{"formula": "Sc3Mg3IrGe2", "sg": "P-62m, No. 189", "xc": "r²SCAN", "volume of the unit cell (9 atoms) [Å³]": 171.5, "volume per atom [Å³]": 19.06}
{"formula": "1T-palladium ditelluride", "xc": "PET-OMAD-S (machine-learned potential)", "volume of the unit cell (3 atoms) [Å³]": 71.25}
{"formula": "Hf4Mo4C7N", "sg": "P63mc, No. 186", "xc": "r²SCAN", "volume of the unit cell (32 atoms) [Å³]": 356.5}
{"formula": "vacancy-ordered double perovskite rubidium hexachlorostannate", "xc": "PET-OMat-S (machine-learned potential)", "volume of the unit cell (Z = 4) [Å³]": 1141, "volume per atom [Å³]": 31.70}
{"formula": "VW2N3", "sg": "Amm2", "xc": "PET-MAD-S 1.6 (machine-learned potential)", "volume of the unit cell [Å³]": 116.2, "number of formula units Z": 2, "volume per atom [Å³]": 9.686}
{"formula": "AuPS2", "sg": "Pm", "xc": "rev-vdW-DF2", "volume of the unit cell [Å³]": 87.67, "number of formula units Z": 1}
{"formula": "Ca2La4Sn2ON", "sg": "I4/mmm", "xc": "PET-OMat-S (machine-learned potential)", "volume of the unit cell [Å³]": 508.2, "number of atoms in the cell": 20}
{"formula": "TaRu8", "sg": "I4/mmm, No. 139", "xc": "SevenNet-0 (machine-learned potential)", "volume of the unit cell (18 atoms) [Å³]": 262.3, "volume per atom [Å³]": 14.57}
{"formula": "BaSi(PO4)2", "sg": "C2/m, No. 12", "xc": "r²SCAN", "volume of the unit cell [Å³]": 300.0, "number of atoms in the cell": 24}
{"formula": "Ag5Cu3", "sg": "I4mm, No. 107", "xc": "PET-MAD-S 1.6 (machine-learned potential)", "volume of the unit cell [Å³]": 243.2, "number of formula units Z": 2}
{"formula": "SiSn", "sg": "Fm-3m, No. 225", "xc": "GFN1-xTB (tight binding)", "volume of the unit cell [Å³]": 157.1, "number of formula units Z": 4}
{"formula": "Cs2AuI", "sg": "R3m, No. 160", "xc": "WC", "volume of the unit cell (hexagonal axes, 12 atoms) [Å³]": 604.7}
{"formula": "NaHS", "sg": "Pmc21", "xc": "LDA", "volume of the unit cell (12 atoms) [Å³]": 237.8}
{"formula": "Mo2RhS2Se4", "sg": "P3m1, No. 156", "xc": "r²SCAN+rVV10", "volume of the unit cell (9 atoms) [Å³]": 184.4}
{"formula": "PbMgPF", "sg": "P4/nmm, No. 129", "xc": "LDA", "volume of the unit cell [Å³]": 149.2, "number of formula units Z": 2, "volume per atom [Å³]": 18.65}
{"formula": "SbAlPAs", "sg": "R3m", "xc": "PET-OMat-S (machine-learned potential)", "volume of the unit cell (hexagonal axes) [Å³]": 341.4, "number of atoms in the cell": 12}